Computed values

When ruthenium metal (Ru) is calculated with DFT-PBEsol, the unit cell volume is 26.60 Å³, the number of atoms in the cell is 2 and the volume per atom is 13.30 Å³. When TaIrAgAl [F-43m] is calculated with MACE-MPA-0 (machine-learned potential), the unit cell volume (16 atoms) is 258.5 Å³. When tetragonal chalcocite (cuprous sulfide) is calculated with r2SCANh, the unit cell volume (Z = 4) is 176.2 Å³. We ran AM05 on SnSi3Ge4 [Fmm2] and found that its unit cell volume is 742.2 Å³, its number of atoms in the cell is 32 and its volume per atom is 23.19 Å³. When SrCaSeS3 [Aem2] is calculated with mBEEF, the unit cell volume is 579.0 Å³, the number of formula units Z is 4 and the volume per atom is 24.12 Å³. When NaMnSb2 [P4/nmm] is calculated with DFT (LDA) (remark: doubtful: it relaxed to a cell whose proportions differ from the given one's by over 8%), the unit cell volume (Z = 2) is 185.3 Å³ and the volume per atom is 23.16 Å³. We ran DFT-PBE on PtCdIn [P4/nmm] and found that its unit cell volume is 135.7 Å³ and its number of atoms in the cell is 6. When Ni2PtAgCu4 [Pmm2] is calculated with EAM (force field), the unit cell volume is 100.2 Å³ and the number of formula units Z is 1. We ran PET-OMat-S (machine-learned potential) on K2Na2SiCN4 [Cm] and found that its unit cell volume (Z = 2) is 372.8 Å³ and its volume per atom is 18.64 Å³. When HfCuSiAs [P4/nmm] is calculated with r2SCAN+rVV10, the unit cell volume is 125.7 Å³ and the number of atoms in the cell is 8. We ran DFT-PBEsol on Ga5P3Sb2 [R3m] and found that its unit cell volume (hexagonal axes) is 699.8 Å³, its number of formula units Z is 3 and its volume per atom is 23.33 Å³. When Ba3SrBi2 [Immm] is calculated with optB88-vdW, the unit cell volume is 543.0 Å³ and the number of formula units Z is 2. We ran DFT-PBEsol on CaZn2AlSi [Imm2] and found that its unit cell volume is 178.8 Å³, its number of formula units Z is 2 and its volume per atom is 17.88 Å³. When C13H20N2O5 [C2/c] is calculated with r2SCAN+rVV10, the unit cell volume (160 atoms) is 1338 Å³. We ran DFT-HSE06 on Hg7Zn24GeSe32 [Cm] and found that its unit cell volume (Z = 2) is 3156 Å³ and its volume per atom is 24.66 Å³. When Re3Mn3Pt2 [Amm2] is calculated with DFT-PBEsol, the unit cell volume is 211.3 Å³ and the number of formula units Z is 2. When Ti4ZnSiC2 [P-6m2] is calculated with DFT-PBE, the unit cell volume is 107.5 Å³, the number of atoms in the cell is 8 and the volume per atom is 13.43 Å³. We ran r2SCAN+rVV10 on Li3AgGe [P-6m2] and found that its unit cell volume is 315.0 Å³ and its number of formula units Z is 4. When CsNa2BSe3 [Pmmn] is calculated with r2SCAN+rVV10, the unit cell volume (Z = 2) is 393.0 Å³. When CdSnS [P2_1/m] is calculated with PET-OMat-S (machine-learned potential) (remark: doubtful: the cells may differ in a second way, such as a distortion that only some of them made, so their differences needn't come from the stated change), the unit cell volume (6 atoms) is 163.6 Å³. We ran DFT-r2SCAN on MgHg [P63/mmc] and found that its unit cell volume is 87.44 Å³ and its number of atoms in the cell is 4. When Co2AlRh3Se2S6 [R-3m] is calculated with r2SCAN+rVV10, the unit cell volume (hexagonal axes) is 737.5 Å³ and the number of formula units Z is 3. When RbCaGaF6 [Imma] is calculated with DFT-r2SCAN, the unit cell volume (Z = 4) is 556.9 Å³ and the volume per atom is 15.47 Å³. We ran r2SCAN+rVV10 on TiVTa2O8 [Imm2] and found that its unit cell volume is 266.1 Å³ and its number of formula units Z is 2. We ran PET-OMAD-S (machine-learned potential) on half-Heusler HfIrSb and found that its unit cell volume (Z = 4) is 246.8 Å³. When Ba3SeS2 [P-3m1] is calculated with DFT-HSE06, the unit cell volume (6 atoms) is 204.4 Å³. When YNb3C3 [P1] is calculated with DFT-PBEsol, the unit cell volume (Z = 3) is 283.3 Å³. When NaCrCl3 [Cc] is calculated with PBE+U, the unit cell volume is 482.8 Å³, the number of formula units Z is 4 and the volume per atom is 24.14 Å³. We ran DFT (LDA) on HfTiAu2 [P4mm] and found that its unit cell volume is 68.55 Å³ and its number of formula units Z is 1. When Ca2Ni4AgP3 [P-4m2] is calculated with PET-OMat-S (machine-learned potential), the unit cell volume (10 atoms) is 153.2 Å³. We ran DFT-r2SCAN on MnSi4 [I4/mmm] and found that its unit cell volume is 146.5 Å³, its number of formula units Z is 2 and its volume per atom is 14.65 Å³. When Am3TaO6 [P2_1/c] is calculated with DFT-r2SCAN, the unit cell volume is 291.6 Å³ and the number of formula units Z is 2.